DFT results

At the r2SCAN level, LiBeSnPN₄ in I-4, No. 82 shows a volume of the conventional unit cell (Z = 2) of 160.5 Å³. According to PBEsol, Na₂MoOCl₅ in I4mm, No. 107 has a volume of the conventional unit cell of 453.2 Å³ and a number of formula units Z of 2. At the vdW-DF2 level, PoTeSe₄ in P2/m, No. 10 shows a volume of the conventional unit cell of 391.0 Å³ and a number of atoms in the cell of 12. At the r2SCAN level, Sc₂Co₄SnGe in P4/nmm, No. 129 shows a volume of the conventional unit cell of 221.4 Å³, a number of atoms in the cell of 16 and a volume per atom of 13.84 Å³.